We ran r2SCAN on Ca3La3Si4 [Amm2] (remark: metallic, and in good metals electrons carry most of the heat) and found that its bulk modulus divided by modulus of rigidity is 1.33, its longitudinal wave velocity is 5.25 km/s, its transverse sound velocity is 3.21 km/s, its average sound velocity is 3.55 km/s, its characteristic Debye temperature Θ is 351 K and its minimum lattice thermal conductivity is 0.72 W/(m·K).

We ran WC on SrMg2Te3 [P-3m1] and found that its electron effective mass m* is 0.27 m_e.

When Na2LaAcTe4 [P2/m] is calculated with r2SCAN+rVV10, the electron effective mass m* is 0.54 m_e.

We ran r2SCAN on the 193Ir Mössbauer spectrum of Na6IrO6(O2) [P-1] and found that its isomer shift (IS) at the Ir site relative to Ir metal is 1.67 mm/s.

We ran r2SCAN on Y3Ni2Ga9 [Immm] and found that its Fermi-level density of states is 0.30 per eV per atom.

We ran GLLB-SC on 4H-zinc sulphide (at 7.5 GPa) and found that its calculated VBM–CBM gap is 4.07 eV. In the lab, ZnS (4H, P63mc) at ambient pressure shows a band gap of 3.85 eV.

We ran PET-MAD-S 1.6 (machine-learned potential) on BaSrCuGe [R3m] (remark: without LO-TO splitting) and found that its ω_max(Γ) is 166 cm⁻¹.

When neutral V_Ga in CuAu-ordered InGaSb2 [P-4m2] (Ga-rich) is calculated with r2SCAN+rVV10, the unrelaxed E_form is 2.63 eV.

We ran r2SCAN on Na2AgP2O7 [C2/c] (at 300 K) and found that its frequency below which phonons contribute 50% of κ_L in 100 nm grains is 50 cm⁻¹ and its frequency below which phonons contribute 90% of κ_L in 100 nm grains is 198 cm⁻¹.

When Pd4Pt3Ag [C2/m] is calculated with r2SCAN, the asymmetry parameter η of the Ag EFG tensor is 0.18.

When Li2MgSnTe4 [P2/m] is calculated with HSE06, the electronic DOS in a window of about ±0.2 eV centered on the Fermi energy is 0.245 states/eV per atom.

We ran HSE06+D3(BJ) on a sheet of TaMoS2Se2 [Pmc21] (2 layers) and found that its electronic DOS in a window of about ±0.2 eV centered on the Fermi energy is 0.311 states/eV per atom.

We ran PBEsol on Rh3Ni5 [I-4m2] and found that its formation energy from the elements is 0.05 eV/atom.

We ran r2SCAN+U on Bi17W3O33 [P1] and found that its net magnetization is 0.014 T.

We ran r2SCAN on neutral V_Al in Ag3Al [P4/mmm] (32-atom cell, Al-rich) and found that its formation energy is 0.48 eV.

We ran HSE06 on InRh2NiC [P4/mmm] and found that its formation energy from the elements is -0.26 eV/atom.

We ran r2SCAN+rVV10 shifted to the HSE06 gap on C11H15BF2 [P-1] and found that its direct absorption edge (α = 1 μm⁻¹) is 4.43 eV, its calculated absorption onset energy minus bandgap is 0.23 eV, its direct absorption edge (α = 10 μm⁻¹) is 4.70 eV, its 589 nm absorption coefficient due to k-conserving transitions is 0.00 per μm and its limiting efficiency of a 0.5-micrometre-thick solar cell based on the direct absorption spectrum is 0.0 %.

When KZn4(BO3)3 [P2/c] (at 300 K) is calculated with r2SCAN, the percentage ratio of third-order to harmonic forces under classical thermal sampling is 16.

When ZrNb2Ir [F-43m] is calculated with r2SCAN, the total DOS at the Fermi energy calculated with SOC is 0.65 per eV per atom and the cohesive energy including spin-orbit coupling is 6.60 eV/atom.

When Mg4Pd5In [P4/mmm] is calculated with r2SCAN, the shortest Mg–Pd distance is 2.73 angstrom and the shortest Pd–In distance is 2.80 angstrom.

We ran r2SCAN on Ca2RuP4 [P21/c] and found that its calculated VBM–CBM gap is 0.34 eV.

We ran r2SCAN with HSE06 band edges on Nb_Zr in Sr2Zr3O8 [C2/m] (site 4h at 0 0.26 0.5) (remark: further charges may be stable) and found that its free-to-bound emission linewidth at 300 K (hole capture in charge state 0) is 0.73 eV.

When LuWO4 [P2/c] is calculated with r2SCAN+U (remark: without LO-TO splitting), the ω_max(Γ) is 822 cm⁻¹.

We ran r2SCAN+U on Sr2FePaO6 [Fm-3m] and found that its E above hull is 81 meV/atom, its ρ is 6.47 g/cc and its spin-orbit-corrected formation energy per atom is -3.119 eV/atom.

When the beta-BaZn2As2 (101) surface [I4/mmm] (terminated by As over Zn) is calculated with r2SCAN, the mean of the two principal surface stresses (tension positive) is 0.1 N/m.

We ran r2SCAN+rVV10 on PbF4(001) on a hexagonal MoTe2(0001) substrate and found that its separation work is 0.487 J m⁻² and its shortest film–substrate distance is 2.84 angstrom.

When PuPt [Cmcm] is calculated with r2SCAN, the plasma frequency is 3.42 eV, the Fermi velocity v_F (rms) is 3.45 ×10⁵ m/s, the resistivity–mean free path product (ρλ) is 17.1 ×10⁻¹⁶ Ω m², the lowest plasma frequency ω_p is 2.52 eV, the ω_p,max is 4.09 eV and the ρλ along the most favorable axis is 13.4 ×10⁻¹⁶ Ω m².

When V2Ru5Ir [Cm] is calculated with r2SCAN, the mean atoms-in-molecules (AIM) charge on V is 1.17 e, the mean atoms-in-molecules (AIM) charge on Ru is -0.32 e and the mean atoms-in-molecules (AIM) charge on Ir is -0.74 e.

When NaBrF2 [P63/mmc] (at 8 GPa) is calculated with LDA, the calculated direct band gap is 0.761 eV.

We ran HSE06+SOC on n-type conduction in Zn2GeSiAs4 [I-4] and found that its maximum power factor divided by relaxation time at 300 K with a Seebeck coefficient magnitude of at least 100 μV/K is 4.7 ×10¹⁰ W/(m K² s) and its maximum power factor divided by relaxation time at 600 K with a Seebeck coefficient magnitude of at least 100 μV/K is 26 ×10¹⁰ W/(m K² s).

We ran CHGNet 0.3.0 (machine-learned potential) on TaNiPt [C2/m] and found that its average volume per atom is 14.8 Å3/atom.

When CaY2SnO6 [R3] is calculated with r2SCAN, the total (electronic + ionic) dielectric constant is 12.6.